Formula & Symmetry & Method & Result \\
\hline
NaGeBO3 & P63, #173 & HSE06 hybrid DFT & unit cell volume (Z = 2) 213.0 Å³ \\
Lu3AuSiS7 & P63, #173 & r2SCANh & unit-cell volume (Z = 2) 477.8 Å³ \\
HfTa4Mo & C2/m & r2SCAN meta-GGA & cell volume 218.5 Å³; number of formula units Z 2 \\
VNi4Al & C2/m, #12 & r2SCAN+rVV10 & conventional cell volume (12 atoms) 133.3 Å³ \\
magnesium silver antimonide & P63mc, #186 & PET-OMAD-S (machine-learned potential) & volume of the conventional unit cell 132.9 Å³; number of formula units Z 2; volume per atom 22.15 Å³ \\
MgTiPdIn & F-43m, #216 & r2SCAN meta-GGA & unit-cell volume (Z = 4) 283.0 Å³ \\
MoSi & P213 & GGA-PBEsol & unit-cell volume 113.4 Å³; number of formula units Z 4; volume per atom 14.17 Å³ \\
orthorhombic copper germanate & Pmma, #51 & r2SCAN+rVV10 & cell volume V (10 atoms) 116.9 Å³ \\
barium disulfide & I4/mcm, #140 & vdW-DF2 & unit-cell volume (Z = 4) 355.2 Å³ \\
NiCoMnMo4B7N7SeS7Cl6 & P-3 & r2SCAN+rVV10 & unit-cell volume 1132 Å³; number of atoms in the cell 70; volume per atom 16.17 Å³ \\
Fe4O5Cl2 & Immm & r2SCAN+U+rVV10 & volume of the conventional unit cell (22 atoms) 334.8 Å³ \\
GdYCuO4 & Cmcm, #63 & r2SCAN meta-GGA & volume of the unit cell 350.6 Å³; number of formula units Z 4; volume per atom 12.52 Å³ \\
Sr2TiRuO6 & I4/m & MACE-MPA-0 (machine-learned potential) & conventional cell volume (Z = 2) 249.4 Å³ \\
LiCu2InTiSe4 & P-42m & PET-OMat-S (machine-learned potential) & unit cell volume (Z = 1) 235.3 Å³ \\
Cd3In2GaP3Se3 & Cm & PET-OMAD-S (machine-learned potential) & unit cell volume 614.8 Å³; number of atoms in the cell 24; volume per atom 25.62 Å³ \\
silica & P1, #1 & rigid-ion Morse (force field) & volume of the unit cell 214.2 Å³; number of formula units Z 4 \\